When Bi3SbS3 [P21/m] is calculated with PET-OMAD-S (machine-learned potential), the cell volume V (14 atoms) is 417.5 Å³.